Calculated properties

hybrid DFT (HSE06) gives CrB-type VB (Cmcm, no. 63) (biaxial ε_∥ = -1.2%, (100) plane) a lowest optical phonon at the zone centre (negative if imaginary) of 273.8 cm⁻¹.
DFT (PBEsol) predicts that Ca3ZnAl3Cd2 (P-62m) has a lowest optical phonon at the zone centre (negative if imaginary) of 76.30 cm⁻¹, a resistivity from phonons at 300 K (in the basal plane) of 20.85 μΩ cm, a resistivity from phonons at 300 K (along c) of 16.54 μΩ cm, an electron-phonon coupling constant λ of 0.299 and an electrons' mean free path at 300 K of 9.277 nm.
DFT (r2SCAN) gives MgHfNiCu (F4̄3m, no. 216) an elastic constant (C11) of 180 GPa, an elastic constant (C12) of 99.1 GPa and an elastic constant (C44) of 68.1 GPa.
HSE06+SOC gives TlBiS2 (R-3m) a undoped Seebeck coefficient (a, 300 K) of -60 μV/K, a undoped Seebeck coefficient (a, 600 K) of -49 μV/K, a undoped Seebeck coefficient (a, 900 K) of -47 μV/K, a undoped Seebeck coefficient (c, 300 K) of -5 μV/K, a undoped Seebeck coefficient (c, 600 K) of -13 μV/K and a undoped Seebeck coefficient (c, 900 K) of -14 μV/K.
the study of adsorption in HSE06+D4 (starting from r2SCAN's structures) gives the (001) surface of SmNbSi (P4/nmm) an adsorption energy of O by HSE06+D4 of -1.59 eV.
DFT (r2SCAN) gives Ti₂Rh₅Ir (Amm2, no. 38) a permittivity at 633 nm (ε1) of 15 and a permittivity at 633 nm (ε2) of 40.
r2SCAN+rVV10 gives Hf2Si (I4/mcm) a bulk modulus of 151 GPa.
hybrid DFT (HSE06) gives substitutional Br on the Se site in InSe₃ (P1, no. 1) (site 1a: 0.56 0.9 0.86) a transition level above valence band (+1/-1) of 1.05 eV and a transition level below conduction band (+1/-1) of 0.35 eV.